Task: estimate the DFT-PBEsol result for SrIrGe2 (space group R-3m).
Answer: cell volume V (hexagonal axes, Z = 3) 247.7 Å³

Q: What does r2SCAN+rVV10 give for cubic CsAuCl3?
A: The unit cell volume (5 atoms) is 133.1 Å³.

Task: estimate the DFT-HSE06 result for Ba2CuSi (space group R3m).
Answer: cell volume V (hexagonal axes, 12 atoms) 460.0 Å³

Q: What does DFT-PBE give for ZrW8Al (space group R3m)?
A: The volume of the conventional unit cell (hexagonal axes) is 495.6 Å³ and the number of atoms in the cell is 30.